Calculated properties

crystal	symmetry	method	remark	result	experimental value
SrPdGa4	Cmcm	DFT-r2SCAN	-	Im ε_inter at ħω = 0.5 eV 105; Im ε_inter at ħω = 0.75 eV 66; Im ε_inter at ħω = 1 eV 43; Im ε_inter at ħω = 1.25 eV 44; Im ε_inter at ħω = 1.5 eV 35; Im ε_inter at ħω = 2 eV 21	-
Mg(10-10) (P63/mmc) with a NbN(100) (Fm-3m) overlayer	-	r2SCAN+rVV10	-	separation work 1.48 J m⁻²; shortest interfacial contact distance 2.08 Å; work function of NbN minus that of Mg -0.365 eV	-
LiYbAu2P2	P-3m1	DFT-PBEsol	-	incompressibility 61 GPa	-
CoPdPt2	R-3m	DFT-r2SCAN	-	Im ε_inter at ħω = 3 eV 13; Im ε_inter at ħω = 5 eV 5.0	-
Rb4AuI2Cl	P2/m	r2SCAN+rVV10	-	m*_DOS (electrons) 2.0 mₑ; NC (300 K) 7.3e+19 per cm³; gap to the next-higher conduction band 0.66 eV; mh 4.4 mₑ; valence-band density-of-states effective mass 5.6 mₑ; valence band effective density of states Nv at 300 K 3.3e+20 per cm³	-
NaBS2O8	P2/c	DFT-r2SCAN	-	electron Fröhlich parameter αe 2.85; electron polaron binding energy 194 meV; electron polaron effective mass 1.1 mₑ; hole–LO-phonon Fröhlich coupling αh 7.82; mean polar LO phonon energy 66 meV	-
Sr4P2O(001) (I4/mmm) covered by KPrO2(10-14) (R-3m)	-	r2SCAN+rVV10 with HSE06 band edges	4f levels left out	Ev(KPrO2) - Ev(Sr4P2O) -2.72 eV; Ec(KPrO2) - Ec(Sr4P2O) 0.400 eV	-
SnS2 (stannic sulfide)	R-3m	r2SCAN+rVV10	-	incompressibility 35 GPa	SnS2 (P-3m1): bulk modulus = 27.9 GPa
Hf3Ta3N	Fd-3m	DFT-r2SCAN	-	Hf–N nearest-neighbor distance 2.33 Å; closest Ta–Ta contact distance 2.72 Å	-
Li2YbSnO4	Imm2	DFT-r2SCAN	-	Li–O nearest-neighbor distance 2.02 Å; Sn–O nearest-neighbor distance 2.03 Å; Yb–O nearest-neighbor distance 2.23 Å	-
Ca2ZnF6	P-3m1	PET-MAD-S 1.6 (machine-learned potential)	-	lowest zone-center optical phonon frequency (negative if imaginary) -184.1 cm⁻¹	-
C13H14Co	Pc	r2SCAN+rVV10	-	total magnetic moment per atom 0.00 μB/atom	-